Simulation summary

[r2SCAN] O2Ti3 (space group R-3c, #167): hull distance = 55 meV per atom, crystal binding energy relative to isolated atoms = 6.21 eV/atom, Fermi-level density of states = 0.25 per eV per atom, bare Sommerfeld coefficient = 2.95 mJ/(mol K²), density = 5.25 g/cm3
[r2SCAN] Ag9La11Pd4 (space group Cmmm, #65): hull distance = 16 meV per atom, crystal binding energy relative to isolated atoms = 4.01 eV/atom, Fermi-level density of states = 0.79 per eV per atom, bare Sommerfeld coefficient = 44.9 mJ/(mol K²), density = 7.78 g/cm3